Computed values

Compound, Symmetry, Method, Result
nickel vanadium oxide NiVO₄, "Cm, No. 8", r2SCAN+U, cell volume (24 atoms) 237.1 Å³
rubidium ytterbium oxide RbYbO₂, "R3̄m, No. 166", MACE-MPA-0 (machine-learned potential), conventional cell volume (hexagonal axes) 209.8 Å³; number of formula units Z 3
Ba5La3Te8, R-3m, r2SCAN, volume of the unit cell (hexagonal axes) 1898 Å³; number of atoms in the cell 48
CaGeI4, C2/m, r2SCAN+rVV10, cell volume V 455.0 Å³; number of atoms in the cell 12
In₂AlAsSb₂, "I4̄m2, No. 119", optB88-vdW, unit cell volume (12 atoms) 387.5 Å³
barium copper oxide BaCu₂O₂, "I4₁/amd, No. 141", HSE06, conventional cell volume 332.7 Å³; number of atoms in the cell 20
WOS, "P4/nmm, No. 129", r2SCAN, volume of the unit cell 86.40 Å³; number of formula units Z 2
lanthanum bismuth oxide LaBiO₂, "P1̄, No. 2", r2SCAN+rVV10, conventional cell volume (72 atoms) 1439 Å³
AgNbO3, Pbcm, PBE+D3, volume of the unit cell 491.2 Å³; number of atoms in the cell 40; volume per atom 12.28 Å³
cadmium tin selenide Cd₄SnSe₅, "Imm2, No. 44", BEEF-vdW, conventional cell volume 646.1 Å³; number of formula units Z 2
CaCuSiGe₂, "I4mm, No. 107", PBEsol, cell volume V 179.4 Å³; number of atoms in the cell 10
Cu₂CdSnSe₃S, "Cm, No. 8", r2SCAN, unit cell volume (16 atoms) 378.2 Å³
KNa₈V₃O₃S₉, "Cc, No. 9", PBEsol, cell volume (96 atoms) 2067 Å³
Lu-Ni-Pd-In compound LuNiPd₃In, "R3m, No. 160", PBEsol, "unit cell volume (hexagonal axes, Z = 3) 293.9 Å³"
inverse spinel dizinc stannate, "Imma, No. 74", r2SCANh, unit cell volume 321.7 Å³; number of formula units Z 4
rubidium lithium iron oxide RbLiFe₂O₄, "P6₃22, No. 182", r2SCAN, unit-cell volume 250.1 Å³; number of formula units Z 2